optPBE-vdW gives OsNb11 [Immm] a unit cell volume (Z = 2) of 425.9 Å³ and a volume per atom of 17.74 Å³.
MACE-MPA-0+D3(BJ) (machine-learned potential) predicts that TeSe3O8 [Ama2] has a conventional cell volume of 735.3 Å³ and a number of atoms in the cell of 48.
PET-MAD-S 1.6 (machine-learned potential) gives BiKFr2H2F4 [I4/mmm] a unit cell volume (20 atoms) of 456.2 Å³.
GGA-PBEsol predicts that In2NSb [R3m] has a volume of the unit cell (hexagonal axes) of 282.3 Å³ and a number of formula units Z of 3.
GGA-PBEsol predicts that Ta2Ru [P-3m1] has a volume of the unit cell (Z = 2) of 96.25 Å³ and a volume per atom of 16.04 Å³.
r²SCAN predicts that LaPdInGa2 [F222] has a unit cell volume of 420.9 Å³, a number of atoms in the cell of 20 and a volume per atom of 21.05 Å³.
HSE gives BeEu2SiF2 [R3m] a unit cell volume (hexagonal axes) of 336.4 Å³ and a number of formula units Z of 3.
GGA-PBEsol gives indium [I4/mmm] a unit cell volume of 51.18 Å³ and a number of atoms in the cell of 2.
PET-OMAD-S (machine-learned potential) predicts that Cd3PbSe4 [Cm] has a cell volume (16 atoms) of 454.8 Å³.
MACE-MPA-0 (machine-learned potential) predicts that Ba4SbP [P4/mmm] has a unit cell volume of 252.7 Å³ and a number of formula units Z of 1.
r²SCAN gives Ni4YbCa [F-43m] a unit-cell volume of 355.9 Å³ and a number of formula units Z of 4.
BEEF-vdW gives GaMoO4 [Cmmm] a unit cell volume (12 atoms) of 130.4 Å³ and a volume per atom of 10.87 Å³.